Calculated properties

TbBi2O4Cl in No. 123 by r²SCAN => square root of the per-axis mean-square displacement (MSD) of Tb at 0 K 0.031 Å, square root of the per-axis mean-square displacement (MSD) of Bi at 0 K 0.030 Å, square root of the per-axis mean-square displacement (MSD) of O at 0 K 0.055 Å, square root of the per-axis mean-square displacement (MSD) of Cl at 0 K 0.065 Å
Hg3ZnS4 in No. 215 by r²SCAN+rVV10 => square root of the per-axis mean-square displacement (MSD) of Hg at 0 K 0.048 Å, square root of the per-axis mean-square displacement (MSD) of Zn at 0 K 0.050 Å, square root of the per-axis mean-square displacement (MSD) of S at 0 K 0.053 Å
Gd4Al4O11 in Pm by r²SCAN => square root of the per-axis mean-square displacement (MSD) of Gd at 0 K 0.031 Å, square root of the per-axis mean-square displacement (MSD) of Al at 0 K 0.042 Å, square root of the per-axis mean-square displacement (MSD) of O at 0 K 0.053 Å
Ba2CrWO6 in No. 139 by r²SCAN+U => square root of the per-axis mean-square displacement (MSD) of Ba at 0 K 0.036 Å, square root of the per-axis mean-square displacement (MSD) of Cr at 0 K 0.041 Å, square root of the per-axis mean-square displacement (MSD) of W at 0 K 0.026 Å, square root of the per-axis mean-square displacement (MSD) of O at 0 K 0.060 Å